First-principles data

DFT-LDA predicts that MgZrNi2Sb2 (space group R3m, #160) has a unit-cell volume (hexagonal axes, 18 atoms) of 321.1 Å³.
DFT (r2SCAN) gives ZnP3Cl2 (space group P2, #3) a unit-cell volume of 627.1 Å³ and a number of formula units Z of 4.
DFT (r2SCAN) gives Zr7RhInAl (space group P4/mmm, #123) a unit-cell volume (Z = 2) of 421.6 Å³ and a volume per atom of 21.08 Å³.
DFT-LDA predicts that cubic CrN (remark: not the ground state) has a unit-cell volume of 63.74 Å³ and a number of atoms in the cell of 8.
DFT (r2SCAN) gives HfRhGa5 (space group P4/mmm, #123) a unit-cell volume (7 atoms) of 116.7 Å³ and a volume per atom of 16.67 Å³.
MACE-MPA-0 (machine-learned potential) predicts that Al6Sb2PAs3 (space group Cm, #8) has a unit-cell volume of 592.1 Å³ and a number of atoms in the cell of 24.
DFT (r2SCAN) gives Cs4LiSnWO3F9 (space group R3m, #160) a unit-cell volume (hexagonal axes) of 1047 Å³ and a number of formula units Z of 3.
hybrid DFT (HSE06) predicts that MgGa2S2Te2 (space group C2, #5) has a unit-cell volume (Z = 2) of 381.5 Å³.